Simulation summary

B2 FeCo by SevenNet-0 (machine-learned potential) => conventional cell volume 23.05 Å³, number of atoms in the cell 2
trigonal MoWSi2C4 in P3m1, no. 156 by GGA-PBEsol => conventional cell volume 91.02 Å³, number of formula units Z 1
tetragonal CaC2 in I4/mmm, no. 139 by HSE => conventional cell volume 96.12 Å³, number of formula units Z 2
CaPtP in P-6m2 by r²SCAN => conventional cell volume (Z = 1) 59.83 Å³
cubic AlLiCs2H6 in Fm-3m, no. 225 by r²SCAN => conventional cell volume (Z = 4) 603.0 Å³
rhombohedral NiCrLa2O6 in R-3, no. 148 by MACE-MPA-0 (machine-learned potential) => conventional cell volume (hexagonal axes) 362.7 Å³, number of atoms in the cell 30
cubic AgBa2Sb in Fm-3m, no. 225 by MACE-MPA-0 (machine-learned potential) => conventional cell volume 599.7 Å³, number of formula units Z 4
Ta2TiC3 in P-3m1 by PET-MAD-S 1.6 (machine-learned potential) => conventional cell volume (6 atoms) 64.80 Å³, volume per atom 10.80 Å³
tetragonal ordered PbSe0.5Te0.5 in I41/amd, no. 141 by r²SCAN => conventional cell volume (16 atoms) 516.4 Å³
tetragonal CdPb4S3Se2 in I4mm, no. 107 by GGA-PBEsol => conventional cell volume (20 atoms) 513.3 Å³, volume per atom 25.66 Å³
cubic CuInRb2Cl6 in Fm-3m, no. 225 by r²SCAN => conventional cell volume 1029 Å³, number of atoms in the cell 40
monoclinic Pb4S2SeTe in C2/m, no. 12 by r²SCAN => conventional cell volume 468.0 Å³, number of formula units Z 2